MoBiAs in Cmc2_1 / PET-MAD-S 1.6 (machine-learned potential) / lowest zone-center optical phonon frequency (negative if imaginary): 73.09 1/cm
K4SSe in R-3m / r²SCAN / ρ: 2.066 g/cm^3 / mean NN distance: 3.232 Å / a-axis length: 5.338 Å / lattice parameter c: 26.13 Å / average first-shell bond length around the K site: 3.469 Å
Pb2CdUO8 in Pmmm / r²SCAN / electronic dielectric constant used for the polaron calculation: 5.90 / static dielectric constant used in the polaron calculation: 16.1 / ⟨ħω_LO⟩: 53 meV
CuMg3Sn2S8 in Imm2 / r²SCAN / one-dimensional rms displacement of Cu atoms at 0 K: 0.051 Å / one-dimensional rms displacement of Mg atoms at 0 K: 0.059 Å / one-dimensional rms displacement of Sn atoms at 0 K: 0.039 Å / one-dimensional rms displacement of S atoms at 0 K: 0.052 Å
HfPtGe in Pnma, holes / HSE06 + SOC / peak τ-scaled power factor σS²/τ at 300 K: 9.1 ×10¹⁰ W/(m K² s) / peak τ-scaled power factor σS²/τ at 600 K: 17 ×10¹⁰ W/(m K² s) / peak τ-scaled power factor σS²/τ at 900 K: 20 ×10¹⁰ W/(m K² s)
amorphous H19N16Si65 (2.004 g/cm3) / r2SCAN+rVV10 (remark: a learned potential made the glass) / ion-clamped dielectric constant: 10.1 / static dielectric constant κ: 12.1
AgAl11O17 in Ama2 / r2SCAN shifted to the HSE06 gap / refractive index along the a axis at 589 nm: 1.67 / refractive index along the b axis at 589 nm: 1.66 / RI at 589 nm (along c): 1.66
NiCoSe2 in P-4m2 / r2SCAN+rVV10 / vertical distance between the top and bottom atoms of a layer: 2.84 Å / single-layer strain on separation from the parent crystal: 0.4 % / stacking period per layer in the parent crystal: 5.36 Å / minimum interlayer atom–atom distance: 3.63 Å